Calculated properties

1. scandium sesquisulfide (space group C2/c): DFT (LDA) volume of the unit cell 395.6 Å³, number of formula units Z 4
2. YTi2Fe9 (space group R-3m): DFT-r2SCAN volume of the unit cell (hexagonal axes) 501.1 Å³, number of formula units Z 3
3. CuMgP (space group P4/nmm): DFT-HSE06 volume of the unit cell (Z = 2) 90.84 Å³, volume per atom 15.14 Å³
4. LiRbGeF6 (space group P312): PET-MAD-S 1.6 (machine-learned potential) volume of the unit cell 138.3 Å³, number of atoms in the cell 9
5. ZnHg2S2Se (space group C2): DFT (LDA) volume of the unit cell 252.4 Å³, number of atoms in the cell 12
6. rock-salt lithium chloride (space group Fm-3m): PBE+D3(BJ) volume of the unit cell 127.7 Å³, number of atoms in the cell 8
7. ScGa5N6 (space group R3): DFT-PBEsol volume of the unit cell (hexagonal axes) 425.2 Å³, number of formula units Z 3
8. Be14C5N3 (space group R-3m): DFT-r2SCAN volume of the unit cell (hexagonal axes, 66 atoms) 451.4 Å³